When La2Ir2Pt2P3 (I-4m2) is calculated with DFT-r2SCAN, the modulus of rigidity is 76.6 GPa, the E is 199 GPa, the lateral contraction ratio ν is 0.30, the volumetric mass density is 11.5 g/cc, the inverse volume compressibility is 166 GPa and the universal anisotropic index is 0.06.

We ran r²SCAN with HSE06 band edges on a N vacancy defect in VBa2N3 (Cmce) (frac. coords [0, 0.1, 0.37], Wyckoff symbol 8f) (remark: further charges may be stable) and found that its emission FWHM at 300 K for electron capture in charge state +2 is 0.38 eV.

We ran DFT-r2SCAN on Zn3Ni2Ge (Fd-3m) and found that its plasma frequency is 4.8 eV, its r.m.s. band velocity at the Fermi level is 0.62 ×10⁶ m/s, its density of states at the Fermi level for both spins is 0.31 per eV per atom, its Eliashberg coupling constant λ is 0.33, its transport EPC parameter is 0.34 and its phonon energy at 50% of the integrated transport EPC strength λtr is 15 meV.

We ran DFT-r2SCAN on PdMoHf6 (I4/mmm) and found that its worst-axis resistivity scaling figure of merit ρ0 × λ is 17.6 ×10⁻¹⁶ Ω m².